{"compound": "1T-PtS2", "space_group": "P-3m1", "method": "LDA", "remark": "doubtful: it relaxed to a cell whose proportions differ from the given one's by over 8%", "cell volume [Å³]": 50.16, "number of formula units Z": 1}
{"compound": "orthorhombic yttrium gallium selenide Y3GaSe6", "space_group": "No. 36", "method": "MACE-MPA-0 (machine-learned potential)", "unit-cell volume (Z = 4) [Å³]": 1062}
{"compound": "monoclinic PtIr7Ge7Si", "space_group": "No. 8", "method": "MACE-MPA-0 (machine-learned potential)", "volume of the conventional unit cell (32 atoms) [Å³]": 506.9}
{"compound": "orthorhombic ZnV2O6 (zinc metavanadate)", "space_group": "No. 64", "method": "r2SCAN", "cell volume [Å³]": 462.2, "number of atoms in the cell": 36, "volume per atom [Å³]": 12.84}
{"compound": "CuMg2InTe4", "space_group": "I-42m", "method": "r2SCAN", "unit cell volume (16 atoms) [Å³]": 514.4, "volume per atom [Å³]": 32.15}
{"compound": "B1 lithium chloride", "method": "rSCAN", "conventional cell volume (Z = 4) [Å³]": 133.5}
{"compound": "Mg4IrCuIn2", "space_group": "P-6m2", "method": "HSE06", "unit-cell volume (Z = 1) [Å³]": 155.8}
{"compound": "tetragonal Ta-Pd compound Ta2Pd", "space_group": "No. 129", "method": "HSE06", "conventional cell volume (Z = 2) [Å³]": 101.5}
{"compound": "LiMnO2", "space_group": "Cm", "method": "r²SCAN+U+rVV10", "unit cell volume (Z = 2) [Å³]": 79.28}
{"compound": "trigonal PtPdTe3Se", "space_group": "No. 156", "method": "PBEsol", "cell volume V [Å³]": 137.0, "number of atoms in the cell": 6, "volume per atom [Å³]": 22.83}
{"compound": "δ-AuSn", "space_group": "P63/mmc", "method": "r2SCAN", "cell volume [Å³]": 92.16, "number of formula units Z": 2, "volume per atom [Å³]": 23.04}
{"compound": "trigonal BaZnO2 (barium zincate)", "space_group": "No. 152", "method": "HSE06", "unit-cell volume (Z = 3) [Å³]": 201.9}
{"compound": "Y2SSe2", "space_group": "Immm", "method": "r2SCAN", "conventional cell volume (Z = 2) [Å³]": 279.1}
{"compound": "monoclinic Sb4S3Te3", "space_group": "No. 8", "method": "PBE+D3(BJ)", "conventional cell volume [Å³]": 546.4, "number of atoms in the cell": 20}
{"compound": "tetragonal thorium protactinium phosphide Th2PaP4", "space_group": "No. 122", "method": "r2SCAN", "unit cell volume [Å³]": 626.4, "number of formula units Z": 4}
{"compound": "orthorhombic Ni-Ag compound NiAg", "space_group": "No. 51", "method": "EAM (force field)", "unit cell volume (4 atoms) [Å³]": 58.18}
{"compound": "trigonal hafnium chromium nitride Hf2CrN3", "space_group": "No. 164", "method": "MACE-MPA-0 (machine-learned potential)", "unit cell volume (6 atoms) [Å³]": 62.89}
{"compound": "tetragonal Sr-Sc-Pt-Ga compound Sr2ScPt4Ga3", "space_group": "No. 115", "method": "LDA", "unit-cell volume (10 atoms) [Å³]": 192.3}
{"compound": "tetragonal calcium magnesium sulfide Ca4MgS5", "space_group": "No. 139", "method": "r²SCANh", "unit cell volume (Z = 2) [Å³]": 442.2}
{"compound": "H4NF-I", "method": "r2SCAN", "unit-cell volume (12 atoms) [Å³]": 120.3, "volume per atom [Å³]": 10.02}
{"compound": "triclinic copper beryllium aluminum selenide CuBe3AlSe5", "space_group": "No. 1", "method": "r²SCANh", "volume of the conventional unit cell [Å³]": 188.3, "number of atoms in the cell": 10, "volume per atom [Å³]": 18.83}
{"compound": "orthorhombic TeO2 (tellurium dioxide)", "space_group": "No. 26", "method": "HSE06+D3", "unit-cell volume (12 atoms) [Å³]": 187.0}
{"compound": "monoclinic SnSi4O9", "space_group": "No. 5", "method": "PBEsol", "conventional cell volume (Z = 2) [Å³]": 311.3}
{"compound": "monoclinic Au5Si2Te7", "space_group": "No. 5", "method": "r²SCAN+rVV10", "unit cell volume (28 atoms) [Å³]": 812.3}
{"compound": "orthorhombic titanium tungsten silicide Ti3WSi4", "space_group": "No. 47", "method": "PBE", "cell volume [Å³]": 117.5, "number of formula units Z": 1, "volume per atom [Å³]": 14.68}
{"compound": "triclinic Y-Fe-Sn compound Y4FeSn", "space_group": "No. 2", "method": "r2SCAN", "unit cell volume (12 atoms) [Å³]": 330.1, "volume per atom [Å³]": 27.51}
{"compound": "rhombohedral Ir-Co compound IrCo4", "space_group": "No. 166", "method": "PET-OMat-S (machine-learned potential)", "conventional cell volume (hexagonal axes, 15 atoms) [Å³]": 178.7}
{"compound": "Y2AlCoIr2", "space_group": "C2/m", "method": "r2SCAN", "volume of the unit cell (Z = 2) [Å³]": 206.1}
{"compound": "tetragonal Zr-Co-Ag compound Zr3Co2Ag", "space_group": "No. 123", "method": "MACE-MPA-0 (machine-learned potential)", "volume of the conventional unit cell (6 atoms) [Å³]": 105.6}
{"compound": "trigonal Cs2UCl6 (cesium hexachlorouranate(IV))", "space_group": "No. 164", "method": "r²SCAN+rVV10", "volume of the conventional unit cell (9 atoms) [Å³]": 286.1}
{"compound": "tetragonal Ag-Cu-Al compound Ag3CuAl4", "space_group": "No. 123", "method": "MACE-MPA-0 (machine-learned potential)", "conventional cell volume [Å³]": 127.0, "number of atoms in the cell": 8}
{"compound": "monoclinic calcium uranium iodide CaUI6", "space_group": "No. 15", "method": "r²SCAN+rVV10", "cell volume V [Å³]": 1394, "number of formula units Z": 4}